First-principles data

[r2SCAN] ClFH8N2 (F-43m, #216) (remark: doubtful: the cell and its end members may not have kept one structure): ΔE_mix vs. P-43m H4NF and P-43m H4NCl = 44.12 meV/atom